{"compound": "Fr4NaBr5", "space_group": "I4", "method": "r2SCAN+rVV10", "conventional cell volume (Z = 2) [Å³]": 893.6}
{"compound": "BaHfS3", "space_group": "R-3c, No. 167", "method": "vdW-DF-C09", "conventional cell volume (hexagonal axes, 30 atoms) [Å³]": 722.8, "volume per atom [Å³]": 24.09}
{"compound": "Mg3Cu2Zn", "space_group": "Cmmm, No. 65", "method": "PET-OMAD-S (machine-learned potential)", "volume of the unit cell [Å³]": 187.8, "number of formula units Z": 2, "volume per atom [Å³]": 15.65}
{"compound": "PdCuSc2", "space_group": "Fm-3m, No. 225", "method": "AM05", "unit cell volume (Z = 4) [Å³]": 271.8}
{"compound": "CsCl-type LaIn", "space_group": "Pm-3m, No. 221", "method": "AM05", "unit cell volume [Å³]": 59.26, "number of formula units Z": 1}
{"compound": "Ti2SnO6", "space_group": "P-31m, No. 162", "method": "HSE06", "unit cell volume (Z = 1) [Å³]": 96.03}
{"compound": "Nb5CN4", "space_group": "R-3m, No. 166", "method": "PET-OMAD-S (machine-learned potential)", "unit cell volume (hexagonal axes, Z = 3) [Å³]": 319.0}
{"compound": "In4CN2O", "space_group": "I-42m, No. 121", "method": "r²SCAN", "unit cell volume [Å³]": 256.1, "number of atoms in the cell": 16}
{"compound": "Mg4YSe5", "space_group": "I4/mmm, No. 139", "method": "PBEsol", "volume of the conventional unit cell (Z = 2) [Å³]": 423.9, "volume per atom [Å³]": 21.19}
{"compound": "Nb8Pt", "space_group": "I4/mmm, No. 139", "method": "PBEsol", "unit cell volume (Z = 2) [Å³]": 309.8, "volume per atom [Å³]": 17.21}
{"compound": "AgZn2O(BO3)", "space_group": "P2_1/c, No. 14", "method": "r²SCAN", "unit-cell volume (32 atoms) [Å³]": 442.6}
{"compound": "Mg2SSe", "space_group": "P-4m2", "method": "PBE+D4", "unit cell volume (4 atoms) [Å³]": 98.82}